HSE06 run on Bi4Si3O12 (I-43d), O 1s core level finished: BE relative to the VBM = 527.36 eV
HSE06 run on Ba2CuO3 (Immm), Cu 2p3/2 core level finished: BE relative to the VBM = 929.78 eV
HSE06 run on GaAl₇N₈ (Cm), Al 2p3/2 core-level photoemission finished: BE relative to the VBM = 70.88 eV
HSE06 run on Ag₂CdGeS₄ (Pmn2₁), Cd 3d5/2 core-level photoemission finished: BE relative to the VBM = 402.10 eV
HSE06 run on body-centered tetragonal niobium dioxide (I4₁/a), O 1s core-level photoemission finished: BE relative to the VBM = 529.10 eV
HSE06 run on wolframite-type magnesium molybdate, Mg 2p3/2 core-level photoemission finished: BE relative to the VBM = 46.83 eV
HSE06 run on VO2(M2) (C2/m), O 1s core level finished: BE relative to the VBM = 527.12 eV
r2SCAN run on BaCuP₂O₇ (P1̄), Ba 3d core-level photoemission, reference: barium, in space group 229 finished: BE relative to the VBM = 778.57 eV, core-level binding energy shift = -1.93 eV, core-level binding energy shift due to initial-state effects = -4.32 eV, final-state contribution to the core-level shift = 2.39 eV
HSE06 run on GaAl₇O₁₂ (R3̄), O 1s core-level photoemission finished: BE relative to the VBM = 527.11 eV
HSE06 run on CsCeZnS₃ (Cmcm), Zn 2p3/2 core-level photoemission finished: BE relative to the VBM = 1018.16 eV
HSE06 run on 2H-YCuO₂ (P6₃/mmc), Cu 2p3/2 core-level photoemission finished: BE relative to the VBM = 929.33 eV
HSE06 run on strontium zinc oxide (SrZnO₂) (Pnma), Sr 3d5/2 core-level photoemission finished: BE relative to the VBM = 129.70 eV
r2SCAN run on In₃GaO₆ (Ia3̄), In 3d core-level photoemission, reference: indium, in space group 139 finished: BE relative to the VBM = 442.46 eV, core-level binding energy shift = -1.44 eV, core-level binding energy shift due to initial-state effects = -3.13 eV, final-state contribution to the core-level shift = 1.70 eV
HSE06 run on chalcopyrite InGaAs₂, Ga 2p3/2 core-level photoemission finished: BE relative to the VBM = 1113.67 eV
r2SCAN run on Ca₃TaN₃ (Cmcm), N 1s core-level photoemission, reference: TiN, in space group 225 finished: BE relative to the VBM = 395.54 eV, core-level binding energy shift = -1.63 eV, core-level binding energy shift due to initial-state effects = -2.06 eV, final-state contribution to the core-level shift = 0.43 eV
r2SCAN run on Al₂SbAs (P4̄m2), As 3d core-level photoemission, reference: arsenic, in space group 166 finished: BE relative to the VBM = 40.36 eV, core-level binding energy shift = -1.34 eV, core-level binding energy shift due to initial-state effects = -1.80 eV, final-state contribution to the core-level shift = 0.46 eV